InGa3Te3Se (Cm) / rev-vdW-DF2 / volume of the conventional unit cell 490.2 Å³ / number of formula units Z 2
Cu2Al3 (I4/mmm) / PET-OMat-S (machine-learned potential) / unit cell volume (Z = 2) 140.7 Å³ / volume per atom 14.07 Å³
AgBiS2 (R-3m) / DFT-PBE / volume of the unit cell (hexagonal axes) 271.5 Å³ / number of formula units Z 3
Al3VO6 (Pc) / r2SCAN+U / volume of the conventional unit cell (20 atoms) 178.8 Å³ / volume per atom 8.940 Å³